| formula | symmetry | theory | volume of the unit cell (hexagonal axes) [Å³] | number of atoms in the cell |
|---|---|---|---|---|
| Bi2SSe2 | No. 166 | optB86b-vdW | 417.6 | 15 |